First-principles data

crystal  symmetry  method  result
La2ZnMnO6  P21/c  r2SCAN+U  rms displacement along one axis at 298 K (La) 0.073 Å; rms displacement along one axis at 298 K (Zn) 0.070 Å; rms displacement along one axis at 298 K (Mn) 0.056 Å; rms displacement along one axis at 298 K (O) 0.085 Å
tetragonal CaGa2Al2  I4/mmm, no. 139  r2SCAN  rms displacement along one axis at 298 K (Ca) 0.106 Å; rms displacement along one axis at 298 K (Ga) 0.094 Å; rms displacement along one axis at 298 K (Al) 0.096 Å
tetragonal ZrCuSiP  P4/nmm, no. 129  r2SCAN  rms displacement along one axis at 298 K (Zr) 0.057 Å; rms displacement along one axis at 298 K (Cu) 0.083 Å; rms displacement along one axis at 298 K (Si) 0.067 Å; rms displacement along one axis at 298 K (P) 0.067 Å
monoclinic Mg(BF4)2  C2/m, no. 12  r2SCAN+rVV10  rms displacement along one axis at 298 K (Mg) 0.103 Å; rms displacement along one axis at 298 K (B) 0.107 Å; rms displacement along one axis at 298 K (F) 0.146 Å
orthorhombic Rb2TeSe2  Cmc21, no. 36  r2SCAN+rVV10  rms displacement along one axis at 298 K (Rb) 0.158 Å; rms displacement along one axis at 298 K (Te) 0.135 Å; rms displacement along one axis at 298 K (Se) 0.146 Å
tetragonal AgZn2AlS4  I-42m, no. 121  r2SCAN  rms displacement along one axis at 298 K (Ag) 0.143 Å; rms displacement along one axis at 298 K (Zn) 0.110 Å; rms displacement along one axis at 298 K (Al) 0.092 Å; rms displacement along one axis at 298 K (S) 0.097 Å
monoclinic Ba2MgReN4  P21/m, no. 11  r2SCAN  rms displacement along one axis at 298 K (Ba) 0.087 Å; rms displacement along one axis at 298 K (Mg) 0.078 Å; rms displacement along one axis at 298 K (Re) 0.062 Å; rms displacement along one axis at 298 K (N) 0.093 Å
Na2Zn(SeO4)2·2H2O  P-1  r2SCAN  rms displacement along one axis at 298 K (Na) 0.146 Å; rms displacement along one axis at 298 K (Zn) 0.106 Å; rms displacement along one axis at 298 K (H) 0.165 Å; rms displacement along one axis at 298 K (Se) 0.092 Å; rms displacement along one axis at 298 K (O) 0.120 Å